Calculated properties

Task: estimate the PBEsol+DMFT result for NbPt (Pmma).
Answer: linear specific heat coefficient γ 3.994 mJ/(mol K²)

Task: estimate the PBEsol+DMFT result for Ti$_2$MnFeIr$_2$Al$_2$ (P$\bar{4}$m2) (fixed Hf$_2$MnFeIr$_2$Al$_2$ cell).
Answer: linear specific heat coefficient γ 41.816 mJ/(mol K²)

Task: estimate the PBEsol+DMFT result for Ni$_3$Nb$_2$S$_8$ (P$\bar{3}$m1) (remark: not the ground state).
Answer: linear specific heat coefficient γ 70.16 mJ/(mol K²)

Q: What does PBEsol+DMFT give for PtRuCuAl (P4$_2$/mmc) (fixed PtAgCuAl cell)?
A: The linear specific heat coefficient γ is 18.396 mJ/(mol K²).

Task: estimate the PBEsol+DMFT result for Co$_2$N (Pnnm) (shear strain of +5.4% between the [010] and [100] directions).
Answer: linear specific heat coefficient γ 14.844 mJ/(mol K²)

Task: estimate the PBEsol+DMFT result for a Ti$_2$CuAl$_3$(10$\bar{1}$0) slab (P6$_3$/mmc) (8.9 Å thick film).
Answer: linear specific heat coefficient γ 21.822 mJ/(mol K²)

Q: What does PBEsol+DMFT give for Cr$_3$Fe (R$\bar{3}$m)?
A: The linear specific heat coefficient γ is 27.180 mJ/(mol K²).

Task: estimate the PBEsol+DMFT result for VN2S6 (R3) (+2.25% biaxial strain in the (0001) plane).
Answer: linear specific heat coefficient γ 12.033 mJ/(mol K²)

Task: estimate the PBEsol+DMFT result for the (10-10) surface of Ir5Co (P-62m) (4.0 Å film) (remark: not the ground state).
Answer: linear specific heat coefficient γ 52.140 mJ/(mol K²)

Q: What does PBEsol+DMFT give for TiMo$_3$ (Immm)?
A: The linear specific heat coefficient γ is 8.512 mJ/(mol K²).

Q: What does PBEsol+DMFT give for TaNbAsP (Pc)?
A: The linear specific heat coefficient γ is 0.380 mJ/(mol K²).

Q: What does PBEsol+DMFT give for RuBi$_2$O$_6$ (C2/m) (-0.8% (100) biaxial strain)?
A: The linear specific heat coefficient γ is 5.913 mJ/(mol K²).

Task: estimate the PBEsol+DMFT result for Pd$_2$CoNiSb$_8$ (P$\bar{1}$).
Answer: linear specific heat coefficient γ 13.57 mJ/(mol K²)

Task: estimate the PBEsol+DMFT result for IrRu$_4$Ag (P3m1) (fixed IrCo$_4$Ag cell).
Answer: linear specific heat coefficient γ 11.856 mJ/(mol K²)

Task: estimate the PBEsol+DMFT result for MoOI$_3$Cl (Cm).
Answer: linear specific heat coefficient γ 3.210 mJ/(mol K²)

Q: What does PBEsol+DMFT give for a HfCo$_2$B$_2$(100) slab (I4/mmm) (3.4 Å thick film)?
A: The linear specific heat coefficient γ is 10.645 mJ/(mol K²).